Calculated properties

compound	symmetry	functional	result
sodium neptunium vanadium oxide (Na2NpVO6)	C2/m	r2SCAN+U	unit cell volume (Z = 2) 241.0 Å³; volume per atom 12.05 Å³
yttrium silver selenide (YAgSe2)	P-3m1	MACE-MPA-0+D3(BJ) (machine-learned potential)	cell volume (Z = 1) 93.52 Å³
fcc platinum	-	rev-vdW-DF2	unit-cell volume 62.07 Å³; number of atoms in the cell 4
CdSn2S2Se	P3m1	LDA	unit cell volume (6 atoms) 136.4 Å³
black phosphorus	Cmce	vdW-DF2	cell volume V 181.3 Å³; number of atoms in the cell 8
copper indium tin sulfide (CuInSnS4)	I-4	PET-OMAD-S+D3(BJ) (machine-learned potential)	unit cell volume (14 atoms) 303.9 Å³
Mg-Ni-Zn compound MgNi6Zn5	Immm	r2SCAN	volume of the unit cell 284.2 Å³; number of atoms in the cell 24; volume per atom 11.84 Å³
yttrium niobate (YNbO4)	P2/c	PBEsol	unit cell volume (12 atoms) 144.3 Å³; volume per atom 12.02 Å³